Simulation summary

crystal; space group; case; theory; result
Hf4CoP; P4/mcc; -1.5% uniaxial strain along [001]; r2SCAN; atomic volume 17.6 A^3/atom
NiPd2Te2; Ibam; -; r2SCAN; maximum ρλ over the transport axes 19.2 ×10⁻¹⁶ Ω m²
TiNb2Ir9; No. 123; -; r2SCAN; calculated band gap 0.00 eV
Cu3ZnSi; No. 166; -; r2SCAN; "partial DOS of Cu 3d states at EF per eV and Cu atom 0.086; partial DOS of Zn 3d states at EF per eV and Zn atom 0.005; partial DOS of Si 3p states at EF per eV and Si atom 0.34"
LaZnF5; No. 15; -; r2SCAN; "max. phonon frequency 581 1/cm; ωLO,max at Γ 581 1/cm; first moment of the normalized phonon density of states 223 1/cm; Debye temp. (from avg. phonon frequency) 428 K; max. phononic bandgap width 9 1/cm; zero-point vibrational energy 41.5 meV per atom"
Ca2AgIrO6; No. 1; -; r2SCAN; "electron occupation of the 4d subshell per silver atom 9.4; DOS-weighted average of E − E_VBM over occupied Ag 4d states -3.23 eV; electron occupation of the 5d subshell per iridium atom 6.0; DOS-weighted average of E − E_VBM over occupied Ir 5d states -5.17 eV; electron occupation of the 2p subshell per oxygen atom 5.0; DOS-weighted average of E − E_VBM over occupied O 2p states -3.04 eV"
LiBaAgS2; Cmme; -; HSE06; "calculated smallest valence-to-conduction band separation at the same k-point 2.42 eV; calculated electronic band gap Eg with SOC included 2.21 eV"
Sr3Pd2As3; No. 63; -; r2SCAN+rVV10; maximum ρλ over the transport axes 106 ×10⁻¹⁶ Ω m²